Computed values

TaNi12Sn3 in P4/mmm
functional: r2SCAN
unit cell volume (16 atoms): 198.4 Å³

Fe3MnSi4 in R3
functional: HSE06
remark: doubtful
unit cell volume (hexagonal axes): 290.1 Å³
number of atoms in the cell: 24

MgCuAs in P3m1
functional: r2SCAN
unit-cell volume (Z = 2): 110.6 Å³
volume per atom: 18.44 Å³

TeAsI in C2/m
functional: rev-vdW-DF2
cell volume V: 382.2 Å³
number of formula units Z: 4

Sr2Au2ZnSi5 in Amm2
functional: HSE12+SOC
conventional cell volume (20 atoms): 393.0 Å³

FeNi7 in Fm-3m
functional: r2SCAN
volume of the unit cell (32 atoms): 341.8 Å³

BaPtGe in P213
functional: PBE
unit cell volume: 321.3 Å³
number of formula units Z: 4

La2TbTiO6 in P21/c
functional: r2SCAN+U
volume of the unit cell (Z = 2): 280.6 Å³

Ba2Gd2O5 in P4mm
functional: r2SCAN
unit cell volume: 170.3 Å³
number of formula units Z: 1

Na2SrGeS4 in R3c
functional: rev-vdW-DF2
unit cell volume (hexagonal axes, 144 atoms): 3336 Å³
volume per atom: 23.17 Å³

orthorhombic Y7O6F9
functional: r2SCAN
unit-cell volume: 1170 Å³
number of atoms in the cell: 88
volume per atom: 13.30 Å³

RbCrF3 in P3121
functional: r2SCAN+U
unit cell volume: 228.3 Å³
number of atoms in the cell: 15
volume per atom: 15.22 Å³

Li2CuTaTe4 in P222
functional: r2SCAN+rVV10
unit cell volume: 231.2 Å³
number of formula units Z: 1

InScAl2N4 in P-42m
functional: SevenNet-0 (machine-learned potential)
volume of the unit cell: 102.9 Å³
number of formula units Z: 1
volume per atom: 12.86 Å³

Li3V2O5 in P-1
functional: r2SCAN+U
unit cell volume: 171.4 Å³
number of formula units Z: 2

TlBa2PbTi2Nb2O12 in P-4m2
functional: r2SCAN
volume of the unit cell (Z = 1): 260.8 Å³